Calculated properties

[r2SCANh] AgCd2AlS4 [I-42m]: mean atomic volume = 23.2 Å³ per atom
[r2SCAN+U+rVV10] CuBr2·4H2O [P21/c, monoclinic]: mean atomic volume = 11.1 Å³ per atom
[r²SCAN] Ag2Cu9La [R-3m, rhombohedral]: mean atomic volume = 14.4 Å³ per atom
[vdW-DF3-opt1] Cu3Pt2 [R-3m, rhombohedral]: mean atomic volume = 13.2 Å³ per atom
[PET-OMat-S (machine-learned potential)] Ta11NbCr4 [Pm-3m], -1% uniaxial strain along [111]: mean atomic volume = 16.6 Å³ per atom
[HSE] SiTeS [P21/c, monoclinic]: mean atomic volume = 34.0 Å³ per atom
[r2SCAN+U] TiCr2Li3O6 [P-1, triclinic]: mean atomic volume = 9.0 Å³ per atom
[r²SCAN] Ag9Ni4La11 [Cmmm, orthorhombic]: mean atomic volume = 25.0 Å³ per atom
[r²SCAN] Pd2P [Fm-3m]: mean atomic volume = 15.3 Å³ per atom
[PET-MAD-S 1.6+D3(BJ) (machine-learned potential)] InScO3 [R32]: mean atomic volume = 12.1 Å³ per atom
[r²SCAN] Pd2Co3Fe [P2/m, monoclinic]: mean atomic volume = 12.6 Å³ per atom
[r2SCAN+rVV10] ordered AgInTe0.5Se1.5 [C2, monoclinic]: mean atomic volume = 29.0 Å³ per atom